At the TM level, SiGeS4 (P-3m1) (1 + 1 superlattice) (remark: doubtful: it includes the strain energy of another functional's geometry) shows an enthalpy of formation of -0.53 eV per atom.